Computed values

1. Ti4FeAu3 in P4/mmm: PBEsol+DMFT Sommerfeld coefficient γ 30.440 mJ/(mol K²)
2. MgCo3Ru3P4 in P-6m2: r²SCAN distance to the convex hull 19 meV per atom, energy of cohesion 4.96 eV atom⁻¹, density of states at the Fermi energy 0.59 per eV per atom, bare electronic specific heat coefficient γ 15.4 mJ/(mol K²), density 7.63 g/cm³
3. Ca3Np2PuN6 in C2/m: r²SCAN distance to the convex hull 0.0 meV per atom, energy of cohesion 5.41 eV atom⁻¹, density of states at the Fermi energy 0.31 per eV per atom, bare electronic specific heat coefficient γ 8.8 mJ/(mol K²), density 8.44 g/cm³, formation energy per atom including spin-orbit coupling -1.521 eV atom⁻¹
4. Cu5Au4Zn2 in P2/m: r²SCAN distance to the convex hull 81 meV per atom, energy of cohesion 3.32 eV atom⁻¹, density of states at the Fermi energy 0.28 per eV per atom, bare electronic specific heat coefficient γ 7.3 mJ/(mol K²), density 12.99 g/cm³, formation energy per atom including spin-orbit coupling -0.047 eV atom⁻¹
5. Co16Al15B in Fm-3m, element: B: r2SCAN, harmonic upper-to-lower edge frequency ratio of the lowest phonon band gap (r2SCAN, 1 if no gap) 1.06, zero-point energy (r2SCAN) 52.2 meV per atom, S_vib(298 K, r2SCAN) 666 J/(mol K), r2SCAN B-projected mean phonon frequency ⟨ω⟩ 210 1/cm, mean force constant of B (r2SCAN) 29 N/m, one-dimensional root-mean-square displacement of boron at 0 K from r2SCAN 0.0871 Å
6. TaGe in Immm: r²SCAN distance to the convex hull 89 meV per atom, energy of cohesion 6.16 eV atom⁻¹, density of states at the Fermi energy 0.21 per eV per atom, bare electronic specific heat coefficient γ 1.00 mJ/(mol K²), density 12.13 g/cm³, formation energy per atom including spin-orbit coupling -0.253 eV atom⁻¹
7. Mg5Rh2AgIn2 in P4/mbm: r²SCAN distance to the convex hull 81 meV per atom, energy of cohesion 3.01 eV atom⁻¹, density of states at the Fermi energy 0.32 per eV per atom, bare electronic specific heat coefficient γ 7.4 mJ/(mol K²), density 5.86 g/cm³
8. Ta2RhCu in P4mm: r²SCAN distance to the convex hull 67 meV per atom, energy of cohesion 6.56 eV atom⁻¹, density of states at the Fermi energy 0.60 per eV per atom, bare electronic specific heat coefficient γ 5.60 mJ/(mol K²), density 14.24 g/cm³, formation energy per atom including spin-orbit coupling -0.257 eV atom⁻¹